First-principles data

[DFT-PBEsol] cubic WAu [Pm-3m, no. 221]: volume of the conventional unit cell = 32.53 Å³, number of formula units Z = 1, volume per atom = 16.27 Å³
[DFT-r2SCAN] HfGe2SiO8 [Pm]: unit cell volume (12 atoms) = 116.5 Å³, volume per atom = 9.705 Å³